## Rb2MnCl4Br2 [I4/mmm]
BLYP results
remark: another spin order may be lower
total magnetic moment per formula unit: 3.00 μB

## CsNaLi3Cl5 [No. 6]
PBE0 results
net magnetic moment: 0.00 μB per formula unit

## CaMn2As2 [P-3m1]
DFT (r2SCAN) results
net magnetic moment: 0.00 μB per formula unit

## Ba5Sn3O [No. 140]
r²SCAN+rVV10 results
total magnetic moment: 1.78 μB/formula unit

## YSc2Cu [No. 71]
DFT (r2SCAN) results
magnetic moment: 0.00 μB per formula unit

## Ti2O3F2 [No. 71]
PBE0 results
net magnetic moment: 0.00 μB/formula unit

## YMnSi [No. 129]
hybrid DFT (HSE06) results
remark: other calculations of this phase find no net moment
total magnetic moment: 3.80 μB/formula unit

## Cs2KMnF6 [Fm-3m]
rev-vdW-DF2 results
magnetic moment per formula unit: 4.0 μB

## La2Pd3Si [R-3m]
DFT (r2SCAN) results
magnetic moment per formula unit: 0.00 μB

## CoTaO3 [No. 148]
r²SCAN+rVV10 results
remark: another spin order may be lower
total magnetic moment per formula unit: 2.0 μB

## Fe2Co3Ni3 [P-4m2]
DFT (PBEsol) results
remark: another spin order may be lower
magnetic moment per formula unit: 11.93 μB

## Fe3Co2Ni [No. 123]
DFT (r2SCAN) results
net moment: 13.16 μB/formula unit

## BeCrN2 [R3m]
DFT (r2SCAN) results
total magnetic moment per formula unit: 0.00 μB

## Ba2(BH4)As [R3m]
r²SCAN+D3 results
magnetic moment: 0.00 μB per formula unit

## CoNiAl2 [No. 123]
DFT (PBEsol) results
net magnetic moment: 0.25 μB per formula unit

## HfMoWTiO8 [Pmmm]
MS2 results
remark: another spin order may be lower
total spin moment: 3.1 μB/formula unit